* Pt2TiZrSi2 [P-4m2]: GGA-PBEsol calculated lowest direct bandgap 1.144 eV
* In4CdAs4Se [R3m], at 600 K: r2SCAN+rVV10 frequency at which the normalised accumulated lattice thermal conductivity reaches 50% 32 cm⁻¹, frequency at which the normalised accumulated lattice thermal conductivity reaches 90% 80 cm⁻¹
* RbCs3F4 [I4/mmm]: HSE calculated lowest direct bandgap 7.26 eV, calculated band-gap energy (incl. SOC) 7.16 eV
* Al5KS8 [C2/m]: r²SCAN EFG tensor eigenvalue Vzz for K -1.72 ×10²¹ V/m², asymmetry parameter of the electric field gradient at K 0.64, abs(CQ) for K 2.50 MHz, highest K NQR frequency 1.33 MHz
* NiGa2O4 [Imma]: r2SCAN+U atomic volume 10 Å³ per atom
* Bi2Zn2Ba2O [P63/mmc]: r2SCAN+rVV10 number of electrons in occupied 5p states per Ba atom 5.9, DOS-weighted average of E − E_VBM over occupied Ba 5p states -13.52 eV, number of electrons in occupied 3d states per Zn atom 10, DOS-weighted average of E − E_VBM over occupied Zn 3d states -7.34 eV, number of electrons in occupied 6s states per Bi atom 1.8, DOS-weighted average of E − E_VBM over occupied Bi 6s states -10.74 eV
* La2Rh4AuAs3 [P-4m2]: r²SCAN EFG tensor eigenvalue Vzz for La 2.74 ×10²¹ V/m², abs(CQ) for La 13.7 MHz, highest La NQR frequency 2.91 MHz
* YNbCo4B4 [P4/mmm]: r²SCAN abs. cross section per particle volume (small sphere in water, 400–700 nm) 15 μm²/μm³, abs. cross section per particle volume (small sphere in water, 700–1350 nm) 5.0 μm²/μm³
* La2ZnMnO6 [R-3]: r2SCAN+U ab-plane hole mass 1.6 m_e, m*h,∥c 1.2 m_e
* In2PbF4 [I4/mmm], sheet, 1 layer: rVV10 formation energy from the elements -2.1 eV/atom
* MgO [Pm-3m], at 16 GPa: optB88-vdW calculated lowest direct bandgap 4.026 eV; vs expt.: MgO (rock-salt, Fm-3m) at ambient pressure: band gap 7.8 eV (approximate)
* Bi2GaIn6 [Amm2]: r2SCAN+rVV10 Ga 4p-band center vs. EF (occupied states) -3.71 eV, number of electrons in occupied 6s states per Bi atom 1.7, Bi 6s-band center vs. EF (occupied states) -10.76 eV, number of electrons in occupied 6p states per Bi atom 3.1, Bi 6p-band center vs. EF (occupied states) -2.84 eV